DFT results

Compound & Symmetry & System & Functional & Result & experiment \\
\hline
Ni$_7$InAs$_2$ & I4/mmm & - & r2SCAN meta-GGA & As quadrupolar coupling constant C$_Q$ (absolute value) 9.08 MHz; highest As NQR frequency 4.54 MHz & - \\
tetragonal MgAs$_4$(100)/cubic Si(100) interface, fit 2 & - & - & r2SCAN+rVV10 with HSE06 band edges & ΔE$_v$ (MgAs$_4$ relative to Si) -0.131 eV; ΔE$_c$ (MgAs$_4$ relative to Si) 0.156 eV & - \\
Sr$_3$B$_6$O$_{11}$F$_2$ & P2$_1$ & La incorporated on the Sr sublattice, 2a (0.45, 0.16, 0.95) & r2SCAN with HSE06 band edges & 0–0 transition energy for hole capture starting from charge state 0 5.71 eV; reorganisation energy λ for hole capture by a centre of charge 0 2.30 eV; average phonon energy ⟨ħω⟩ for hole trapping at a defect of charge 0 91 meV; lower-bound Huang-Rhys factor for capture of a hole by the defect with charge 0 25.4; ΔE$_b$ (classical, nonradiative hole capture, q = 0) 1.26 eV; PL peak position for radiative hole capture by the 0 charge state 3.41 eV & - \\
Fe$_2$PoCl$_8$ & C2/m & - & r2SCAN+U+rVV10 & net magnetic moment μ 0.00 μB/atom & - \\
Cs$_2$PO$_4$ & P2$_1$/m & - & r2SCAN+rVV10 & electron effective mass along b 3.1 m0; effective mass of electrons in the [101] direction 5.5 m0 & - \\
Li$_2$AgBiCl$_6$ & R3 & - & r2SCAN meta-GGA & cell volume per atom 23.2 A^3/atom & - \\
Sn on Ge(001) & - & - & r2SCAN with HSE06 band edges & n-type barrier height 0.68 eV; p-type barrier height -0.02 eV & - \\
Li$_2$CdSiSeSTe$_2$ & Cm & - & HISS & calculated bandgap 2.04 eV & - \\
NaAgCl$_3$ & R$\bar{3}$c & - & r2SCAN meta-GGA & unscreened intraband plasma energy 2.85 eV; minimum principal-axis bare plasma energy ħω_p,min 2.78 eV; lowest volume plasmon energy E$_p$ 13.77 eV; solar absorptance of an opaque sample 66 %; daylight transmittance of a 10 nm film 79 %; width of the energy range where the principal components of Re ε differ in sign 0.00 eV & - \\
Mg2BN2Cl & Pbca & at 600 K & r2SCAN meta-GGA & median mean free path of heat carriers 9.2 nm; median group velocity of heat-carrying phonons 3.4 km s⁻¹; median phonon lifetime (heat-carrying modes) 2.9 ps & - \\
CsGa$_2$P$_5$O$_{16}$ & Pc & - & HSE06 hybrid DFT & calculated E$_g$ (direct) 6.72 eV; calculated SOC-corrected band gap 6.72 eV & - \\
KRh2Se4 & P2/m & - & r2SCAN+rVV10 & K 3p electron count per atom (filled states) 6.0; potassium 3p band centre (filled states only, Fermi level at zero) -14.11 eV; Rh 4d electron count per atom (filled states) 7.9; rhodium 4d band centre (filled states only, Fermi level at zero) -2.35 eV; Se 4p electron count per atom (filled states) 4.4; selenium 4p band centre (filled states only, Fermi level at zero) -2.95 eV & - \\
C4H10O & P1 & - & r2SCAN+rVV10 & single-crystal elastic constant C44 10.7 GPa; single-crystal elastic constant C55 5.5 GPa; single-crystal elastic constant C66 5.6 GPa; single-crystal elastic constant C14 -2.0 GPa; single-crystal elastic constant C15 1.2 GPa; single-crystal elastic constant C16 -0.2 GPa & - \\
Ba$_2$NbN$_3$ & Cmce & - & r2SCAN meta-GGA & rate of change of the band gap with pressure -4.3 meV/GPa; calculated band gap volume deformation potential 0.30 eV; calculated hydrostatic deformation potential of the lowest direct gap (dE/d ln V) 0.43 eV; K 68.6 GPa & - \\
LaGdIn$_6$ & P4/mmm & - & r2SCAN meta-GGA & Gd 4f electron count per atom (filled states) 7.0; gadolinium 4f band centre (filled states only, Fermi level at zero) -5.59 eV; In 5s electron count per atom (filled states) 1.1; indium 5s band centre (filled states only, Fermi level at zero) -5.25 eV; In 5p electron count per atom (filled states) 1.8; indium 5p band centre (filled states only, Fermi level at zero) -2.73 eV & - \\
WBrCl$_3$ & P$\bar{1}$ & - & r2SCAN+U+rVV10 & E above hull 30 meV per atom; density 4.75 g/cm3 & - \\
Sr12Zn6Al & Im-3 & - & r2SCAN meta-GGA & single-crystal elastic constant C11 29.6 GPa; single-crystal elastic constant C12 13.6 GPa; single-crystal elastic constant C44 10.9 GPa & - \\
Bi$_{15}$O$_{16}$Te$_2$Cl$_{15}$ & P4mm & - & HSE06+D3 & net magnetic moment μ 0.00 μB/atom & - \\
AcSnF7 & P21 & - & r2SCAN meta-GGA & E above hull 0.0 meV per atom; cohesive energy 4.98 eV per atom; density 4.97 g/cm3; SOC-corrected formation energy -3.535 eV per atom & - \\
yttrium molybdate & C2/c & - & r2SCAN shifted to the HSE06 gap & refractive index at 589 nm for light polarized along b 2.12; refractive index n for 589 nm light polarised at 27° to the c axis 2.18; real part of the refractive index at 589 nm with the electric field 46° off the a axis 2.22 & Y2Mo3O12 (phase not stated): refractive index = 2.03 (at 589 nm, in the basal plane) \\
LaGa$_2$Bi & P4/mmm & - & r2SCAN+rVV10 & product of resistivity and electron mean free path along the least favourable axis 17.6 ×10⁻¹⁶ Ω m² & - \\
alpha-SnS & Pnma & - & r2SCAN+SOC & SOC-induced valence-band spin splitting 0.00 meV; spin-splitting coefficient α$_{VB}$ 0.00 eV Å; spin-orbit-induced spin splitting in the conduction band 0.00 meV; SOC-induced spin-splitting parameter α (conduction band) 0.00 eV Å & - \\
La3MgC4 & C2/m & - & r2SCAN meta-GGA & NN C–C separation 1.36 angstrom; nearest-neighbour bond length d(Mg–C) 2.60 angstrom; nearest-neighbour bond length d(La–C) 2.75 angstrom & - \\
magnesium zirconate & R3c & - & HSE06 hybrid DFT & calculated bandgap 6.47 eV & - \\
Sr$_4$Ti$_3$MoO$_{12}$ & C2/m & - & r2SCAN+U & electron effective mass along b 0.51 m0; effective mass of electrons along the ab-plane normal 0.52 m0; effective mass of electrons along the crystallographic a axis 9.8 m0 & - \\
Mg$_2$Sn$_3$Se$_8$ & P2/c & - & r2SCAN+rVV10 & cell volume per atom 25.2 A^3/atom & - \\
Sr-122 & I4/mmm & neutral Fe-site vacancy, iron-rich environment & r2SCAN meta-GGA & energy of formation with atoms fixed at their unrelaxed positions 0.66 eV; ΔM$_{net}$ 2.9 Bohr magnetons & - \\
TaVSi$_4$ & P6$_4$22 & - & r2SCAN meta-GGA & cell volume per atom 13.6 A^3/atom & - \\
orthorhombic MgCoCrO4 & Imma, no. 74 & - & r2SCAN+U & density 4.75 g/cm3; energy above the lowest-energy combination of other phases 12 meV per atom & - \\
Li2SiS3 & Cmc21 & - & HSE06 hybrid DFT & calculated E$_g$ (direct) 4.35 eV & - \\
Ag$_2$ZrF$_6$ & P4$_2$/mnm & (001) facet, Ag termination above 2 F & r2SCAN meta-GGA & calculated energy gap at the surface 2.82 eV & - \\
Mo2Ni & I4/mmm & - & r2SCAN meta-GGA & product of resistivity and electron mean free path along the least favourable axis 11.4 ×10⁻¹⁶ Ω m² & - \\